First-principles data

Crystal	Space group	Case	Functional	Remark	Result
zinc-blende MgSe	-	oxygen-for-selenium substitution (OSe)	r2SCAN+rVV10 with HSE06 band edges	-	transition level above valence band (+1/0) 0.32 eV; transition level below conduction band (+1/0) 3.34 eV
monoclinic Mg8RhCu2	C2/m	-	r²SCAN	-	field gradient Vzz (Rh) -1.45 ×10²¹ V/m²; field gradient's asymmetry (Rh) 0.34; field gradient Vzz (Cu) 1.73 ×10²¹ V/m²; field gradient's asymmetry (Cu) 0.74; quadrupole coupling size (Cu) 9.20 MHz; highest NQR line (Cu) 5.01 MHz
hexagonal BeO(11-20)/tetragonal CuGaS2(101) stack	-	-	r2SCAN+rVV10	-	work of separation 0.336 J/m²; shortest distance across 2.08 Å; interface dipole -0.498 eV
monoclinic YScAu4	C2/m	-	HSE06	-	density of states within about 0.2 eV of the Fermi level 0.298 states/eV per atom
orthorhombic PbB5O7F3	Cmc21	at 300 K	r²SCAN	-	median speed (heat carriers) 2.0 km/s
Fm-3m Cs2PtCl6(100) on I4/mmm Ca2ZnN2(001)	-	-	r2SCAN+rVV10 with HSE06 band edges	-	valence offset (film less substrate) -2.12 eV; conduction offset (film less substrate) -0.57 eV
InAl2BiSb2	P-4m2	-	r2SCAN+rVV10	-	density 5.41 g/cm³; energy above competing phases 40 meV/atom; cohesive energy 3.18 eV/atom
cubic RuCoGa2	Fm-3m	(110) surface, 6.2 Å film	r²SCAN	-	calculated band gap 0.00 eV
triclinic TiNbSbO6	P-1	Mössbauer hyperfine parameters of 121Sb	r²SCAN	-	isomer shift against InSb (Sb) -5.23 mm/s; quadrupole coupling (Sb) 15.53 mm/s; field gradient Vzz (Sb) -35.4 ×10²¹ V/m²; field gradient's asymmetry (Sb) 0.35
monoclinic Ba2CuMgCr2F14	C2/c	-	r2SCAN+U	-	volume 13.0 Å³ per atom
rhombohedral LaFe2Si	R-3m	-	r²SCAN	-	permittivity at 633 nm (ε1) -0.63; permittivity at 633 nm (ε2) 23
tetragonal VNi3Se4	P-42m	-	PET-OMat-S (machine-learned potential)	-	energy of formation -0.35 eV per atom
NaPbYBr6	P-31c	-	r2SCAN+rVV10	-	field gradient Vzz (Y) 0.045 ×10²¹ V/m²; field gradient's asymmetry (Y) 0.00; field gradient Vzz (Br) 14.8 ×10²¹ V/m²; field gradient's asymmetry (Br) 0.66; quadrupole coupling size (Br) 110 MHz; highest NQR line (Br) 59.1 MHz
B1 ScP	-	-	MACE-MPA-0 (machine-learned potential)	-	bulk modulus 102 GPa
Nb4C2PS	P-6m2	-	r²SCAN	-	colour CIELAB (L*) 75; colour CIELAB (a*) 1; colour CIELAB (b*) 4; colour CIELAB (C*) 4
ethylene glycol (C2H6O2)	-	hydrogen vacancy (VH), site 4a at 0.12 0.12 0.32, in equilibrium with the phases into which the crystal would decompose	r2SCAN+rVV10 with HSE06 band edges	-	formation energy with Fermi level at valence band top (charge +1) -1.74 eV; formation energy with Fermi level at valence band top (charge 0) 1.57 eV; formation energy with Fermi level at valence band top (charge -1) 7.05 eV
rhombohedral Hf4N3	R-3m	-	r²SCAN	-	volume 13.1 Å³ per atom
orthorhombic YRhCu4	Cmmm	-	r²SCAN	-	resistivity times mean free path along worst axis 27.8 ×10⁻¹⁶ Ω m²
monoclinic Ca2CoNi3	C2/m	+2.4% uniaxial strain along [010]	HSE06	-	density of states within about 0.4 eV of the Fermi level 0.327 states/eV per atom; spin polarisation near the Fermi level -18.86 %; largest spin moment on one atom 1.919 μB
tetragonal TaNbMoRh	P4mm	-	r²SCAN	-	mean Bader charge (Ta) 0.92 e; mean Bader charge (Nb) 0.89 e; mean Bader charge (Mo) -0.55 e; mean Bader charge (Rh) -1.26 e
orthorhombic NaCa4(BO3)3	Ama2	-	r²SCAN	-	bulk over shear modulus 2.25; longitudinal sound speed 7.09 km/s; transverse sound speed 3.74 km/s; mean sound speed 4.19 km/s; Debye temperature 554 K; minimum lattice thermal conductivity 1.6 W/(m K)
monoclinic Mg3P2O8(011)/tetragonal CuGaS2(110) stack	-	-	r2SCAN+rVV10	-	work of separation 0.522 J/m²; shortest distance across 1.93 Å; interface dipole -0.467 eV
MgCu2P2	P-3m1	-	r²SCAN	-	permittivity at 633 nm (ε1) -6.1; permittivity at 633 nm (ε2) 4.2
tetragonal Cs2PbSi	P-42c	temperature: 300	r²SCAN	-	lattice thermal conductivity in its best direction at 300 K by the Boltzmann equation in r2SCAN 0.21 W/(m K); mean lattice thermal conductivity with one isotope of each element at 300 K by the Boltzmann equation in r2SCAN 0.20 W/(m K); share of the heat-carrying phonons' scattering that is by four-phonon collisions at 300 K by the Boltzmann equation in r2SCAN 10.2 %; free path beyond which half of the heat is carried at 300 K by the Boltzmann equation in r2SCAN 19.6 nm; lattice thermal conductivity along a at 300 K by the Boltzmann equation in r2SCAN 0.20 W/(m K); lattice thermal conductivity along b at 300 K by the Boltzmann equation in r2SCAN 0.20 W/(m K)
orthorhombic ZnSnAsP	I212121	temperature: 300, mass of: Sn, mass: 72.6	Boltzmann equation in r2SCAN, with Sn's mass set to 72.6	-	mean lattice thermal conductivity at 300 K by the Boltzmann equation in r2SCAN, with one element's mass changed 19.77 W/(m K); lattice thermal conductivity in its best direction at 300 K by the Boltzmann equation in r2SCAN, with one element's mass changed 21.19 W/(m K); lattice thermal conductivity in its worst direction at 300 K by the Boltzmann equation in r2SCAN, with one element's mass changed 18.29 W/(m K); ratio of the best direction's lattice thermal conductivity to the worst's at 300 K by the Boltzmann equation in r2SCAN, with one element's mass changed 1.16; mean lattice thermal conductivity with one isotope of each element at 300 K by the Boltzmann equation in r2SCAN, with one element's mass changed 20.43 W/(m K); mean width of the phonons, as a share of their frequency, at 300 K by the Boltzmann equation in r2SCAN, with one element's mass changed 0.82 %
ZrRuB4	Cmmm	-	r²SCAN	-	colour CIELAB (L*) 76; colour CIELAB (a*) 0.00; colour CIELAB (b*) 2; colour CIELAB (C*) 2
rhombohedral Cs3Tl3CdCl8	R-3m	-	r2SCAN+rVV10	-	energy above hull 69 meV/atom; cohesive energy 3.08 eV/atom; density 4.20 g/cm³; formation energy with spin-orbit coupling -1.629 eV/atom
MnInBrCl2	P21/m	-	r2SCAN+U+rVV10	-	largest spin moment within a sphere 4.36 μB
monoclinic LiTaO3	C2/m	-	r2SCAN shifted to the HSE06 gap	-	onset of direct absorption at 1 per μm 5.40 eV; calculated onset above band gap 0.23 eV; onset of direct absorption at 10 per μm 5.70 eV; direct absorption at 589 nm 0.00 per μm; efficiency of an ideal solar cell 0.5 μm thick by direct absorption 0.0 %
trigonal Sn2GeSe3	P3m1	-	PBEsol	doubtful	elastic Debye temperature 162.3 K
tetragonal LiCe2CuO2Se2	P-4m2	-	r²SCAN	-	net moment 0.00 μB per atom
rhombohedral BaScB2O6	R-3	-	SCAN	-	density of states within about 0.2 eV of the Fermi level 0.493 states/eV per atom